| Crystal | Space group | Functional | Result |
|---|---|---|---|
| HfZr<sub>3</sub>O<sub>8</sub> | I-42m | MACE-MPA-0 (machine-learned potential) | unit cell volume 559.6 Å³; number of formula units Z 4 |
| Lu<sub>2</sub>CCl<sub>2</sub> | R-3m | HSE06+D3 | unit cell volume (hexagonal axes) 295.4 Å³; number of atoms in the cell 15 |
| NaMgAs | P4/nmm | DFT-PBEsol | unit cell volume (Z = 2) 136.6 Å³; volume per atom 22.76 Å³ |
| Ge<sub>2</sub>Sb<sub>2</sub>SeTe<sub>4</sub> | Cm | DFT-PBEsol | unit cell volume 523.7 Å³; number of formula units Z 2 |
| WPt | P4/mmm | PET-MAD-S 1.6 (machine-learned potential) | unit cell volume 30.54 Å³; number of atoms in the cell 2 |
| Rb<sub>2</sub>In<sub>2</sub>PbSn | P4mm | MACE-MPA-0 (machine-learned potential) | unit cell volume 229.1 Å³; number of formula units Z 1 |
| LiBa<sub>2</sub>CuP<sub>2</sub> | P-6m2 | DFT-PBEsol | unit cell volume 140.4 Å³; number of formula units Z 1 |
| InF<sub>3</sub> (indium trifluoride) | Pm-3m | MACE-MPA-0 (machine-learned potential) | unit cell volume (4 atoms) 74.45 Å³ |
| rhombohedral lanthanum cobalt manganese oxide | - | DFT-r2SCAN | unit cell volume (hexagonal axes) 348.1 Å³; number of formula units Z 3; volume per atom 11.60 Å³ |
| RbNaCu<sub>2</sub>O<sub>4</sub> | Pnma | DFT-r2SCAN | unit cell volume 518.4 Å³; number of formula units Z 4 |
| NaBiF6 | No. 225 | DFT-r2SCAN | unit cell volume 622.1 Å³; number of atoms in the cell 32 |
| Nb4MoRu3 | Pmmm | DFT-r2SCAN | unit cell volume (Z = 1) 127.9 Å³ |